## ScNaK2F6 in I4/m
r2SCAN results
energy above hull: 0.0 meV/atom
cohesive energy: 4.79 eV/atom
density: 2.89 g/cm³

## UPbCa2S6 in R3
r2SCAN+rVV10 results
distance to the next valence band: 0.77 eV

## Al4PAs2Sb in I-42m, +3% uniaxial strain parallel to [100]
r2SCAN results
calculated smallest direct gap: 1.409 eV

## Ni2As3 in R-3c
r2SCAN results
volume: 15.7 Å³ per atom